First-principles data

- defect chalcopyrite HgAl2Te4, 600 K: r2SCAN+rVV10 frequency below which heat is carried in 100 nm grains (50%) 27 cm-1, frequency below which heat is carried in 100 nm grains (90%) 83 cm-1
- DyTiO3Cl (space group C2/m), at 600 K: DFT-r2SCAN frequency below which heat is carried in 100 nm grains (50%) 70 cm-1, frequency below which heat is carried in 100 nm grains (90%) 405 cm-1
- NaSmS2 (space group #166), 300 K: DFT-r2SCAN frequency below which heat is carried in 100 nm grains (50%) 76 cm-1, frequency below which heat is carried in 100 nm grains (90%) 145 cm-1
- FeSi4P4 (space group P1), at 600 K: DFT-r2SCAN frequency below which heat is carried in 100 nm grains (50%) 137 cm-1, frequency below which heat is carried in 100 nm grains (90%) 235 cm-1